Calculated properties

We ran DFT-r2SCAN on LiAg₅Au₄ in P1̄, No. 2 and found that its net magnetic moment is 0.00 μB/formula unit.
We ran DFT-r2SCAN on InGa₃O₄(OH)₄ in Pm, No. 6 and found that its magnetic moment per formula unit is 0.00 μB.
When BaFe₂S₄ in P6₃22, No. 182 is calculated with DFT-PBE, the net magnetic moment is 0.00 μB/formula unit.
When Ni2Co3Ga in Cmmm is calculated with DFT-r2SCAN (remark: another spin order may be lower), the magnetic moment per formula unit is 6.08 μB.
We ran r²SCAN+rVV10 on Ti₂Rh in I4/mmm, No. 139 and found that its net moment is 0.00 μB/formula unit.
When PbBeMnO₄ in Pnma, No. 62 is calculated with r²SCAN+U, the net moment m per formula unit is 0.00 μB.
We ran DFT-r2SCAN on SrAlGeF in P3m1 and found that its net moment is 0.00 μB/formula unit.
We ran RPBE+U on calcite-type VBO3 in R-3c and found that its magnetic moment per formula unit is 2.0 μB.
We ran DFT-r2SCAN on Ce₂Pt₆Al in P3̄m1, No. 164 and found that its total spin moment per formula unit is 0.00 μB.
We ran DFT-r2SCAN on KLiZn₃O₄ in Cm, No. 8 and found that its net magnetic moment is 0.00 μB/formula unit.
When Hf₃Sn₂CN in P2₁/m, No. 11 is calculated with DFT-r2SCAN, the total magnetic moment is 0.00 μB/formula unit.
When åkermanite-type Sr₂CuSi₂O₇ is calculated with AM05+U (remark: other calculations of this phase find no net moment), the total magnetic moment is 1.00 μB/formula unit.
When SrCaTiO₄ in Cmcm, No. 63 is calculated with DFT-r2SCAN, the total moment μ_tot is 0.00 μB per formula unit.
When FeNi2Zn in Fm-3m is calculated with DFT-r2SCAN, the total spin moment is 4.26 μB per formula unit.
We ran DFT-r2SCAN on Co23Rh24AuAs24 in Pm (remark: the magnetic order is undecided) and found that its total magnetic moment per formula unit is 18.22 μB.
When TaMnFe in Amm2, No. 38 is calculated with DFT-r2SCAN (remark: another spin order may be lower), the net moment is 3.19 μB/formula unit.
We ran DFT-r2SCAN on Gd3Nb4O3 in I4/mmm and found that its net moment is 0.00 μB/formula unit.
We ran r²SCAN+U on SrMnAsO₆ in P312, No. 149 and found that its net moment per formula unit is 2.00 μB.
We ran r²SCAN+U on Eu₂UF₈ in I4/mmm, No. 139 and found that its magnetic moment per formula unit is 16.00 μB.
When NaSc₃Br₈ in Cmc2₁, No. 36 is calculated with r²SCAN+rVV10, the magnetic moment is 0.00 μB/formula unit.
We ran r²SCAN+rVV10 on InSi2P in Pca21 and found that its net moment is 0.00 μB/formula unit.
We ran r²SCAN+rVV10 on TaIn₁₅As₁₆ in I4̄3m, No. 217 (remark: the magnetic order is undecided) and found that its magnetic moment per formula unit is 1.99 μB.
When Hg₃Te₂F₂ in I2₁3, No. 199 is calculated with r²SCAN+rVV10, the magnetic moment per formula unit is 0.00 μB.
We ran DFT-HSE06 on Gd6Cu2ZnAg3 in I4mm (remark: another spin order may be lower) and found that its total spin moment is 44.11 μB/formula unit.